Calculations on CuInI4 (C2/m, No. 12) with rev-vdW-DF2 yield a volume of the conventional unit cell of 402.0 Å³ and a number of formula units Z of 2.

With GGA-PBEsol, we obtain for VN (vanadium nitride) (I41md, No. 109) a volume of the conventional unit cell of 66.64 Å³ and a number of atoms in the cell of 8.

With PET-MAD-S 1.6 (machine-learned potential), we obtain for Sr2IrZn (Amm2) a volume of the conventional unit cell of 222.9 Å³ and a number of atoms in the cell of 8.

Calculations on LaMnCo8Si4 (I4/mcm, No. 140) with r²SCAN yield a volume of the conventional unit cell (56 atoms) of 708.4 Å³.

Calculations on Co3NiSi10 (P-3m1, No. 164) with r²SCAN yield a volume of the conventional unit cell of 376.6 Å³ and a number of formula units Z of 2.

Calculations on Hf2ZrTaSi4 (Pmm2) with PET-MAD-S 1.6 (machine-learned potential) yield a volume of the conventional unit cell of 138.7 Å³, a number of formula units Z of 1 and a volume per atom of 17.34 Å³.

Calculations on NbRuCoAl (F-43m, No. 216) with r²SCAN yield a volume of the conventional unit cell of 223.6 Å³ and a number of formula units Z of 4.

With r²SCAN, we obtain for Zn2GeO4 (zinc germanate) (Pnma, No. 62) a volume of the conventional unit cell (Z = 4) of 368.2 Å³ and a volume per atom of 13.15 Å³.

With r²SCAN, we obtain for CaAgTe2 (P4/mmm, No. 123) a volume of the conventional unit cell (Z = 1) of 116.2 Å³ and a volume per atom of 29.05 Å³.

With r²SCAN, we obtain for ZrPdAl (Amm2, No. 38) a volume of the conventional unit cell of 413.5 Å³ and a number of atoms in the cell of 24.

With GGA-PBEsol, we obtain for 2-manganese tetraphosphide a volume of the conventional unit cell (10 atoms) of 141.7 Å³.

Calculations on YAlCl6 (C2) with HSE06+D3 yield a volume of the conventional unit cell of 434.1 Å³ and a number of atoms in the cell of 16.

Calculations on In2BP3 (Imm2, No. 44) with GGA-PBEsol yield a volume of the conventional unit cell of 238.4 Å³ and a number of atoms in the cell of 12.

With HSE, we obtain for ordered Zr2.5Ti0.5Si2 (P4/m, No. 83) a volume of the conventional unit cell (10 atoms) of 180.5 Å³ and a volume per atom of 18.05 Å³.

Calculations on AgCuMn2O4 (P-6m2) with HSE (remark: not the ground state) yield a volume of the conventional unit cell of 96.71 Å³, a number of atoms in the cell of 8 and a volume per atom of 12.09 Å³.

Calculations on Zr4NiGa (P4/mcc) with HSE yield a volume of the conventional unit cell of 232.6 Å³, a number of formula units Z of 2 and a volume per atom of 19.39 Å³.

Calculations on TiPtNiZn (I-4m2, No. 119) with WC yield a volume of the conventional unit cell of 106.7 Å³ and a number of atoms in the cell of 8.

With GGA-PBEsol, we obtain for monoclinic cobalt monogermanide a volume of the conventional unit cell of 205.2 Å³ and a number of formula units Z of 8.

Calculations on Ba3CaS4 (Cmmm, No. 65) with PET-OMat-S (machine-learned potential) yield a volume of the conventional unit cell of 497.7 Å³ and a number of formula units Z of 2.

With r2SCAN+rVV10, we obtain for Na2Si2O5 (Pbcn) a volume of the conventional unit cell of 476.3 Å³ and a number of formula units Z of 4.

With GGA-PBEsol, we obtain for Zn3Ru (P63/mmc, No. 194) a volume of the conventional unit cell (Z = 2) of 105.9 Å³.

With r²SCAN, we obtain for MgCdPt2In2 (P-4m2, No. 115) a volume of the conventional unit cell of 128.3 Å³ and a number of atoms in the cell of 6.

With SevenNet-0 (machine-learned potential), we obtain for Ru7Ag3 (P-6m2, No. 187) a volume of the conventional unit cell (Z = 1) of 151.4 Å³.

With r²SCAN, we obtain for NaLi2RhF6 (R3) a volume of the conventional unit cell (hexagonal axes) of 334.5 Å³, a number of atoms in the cell of 30 and a volume per atom of 11.15 Å³.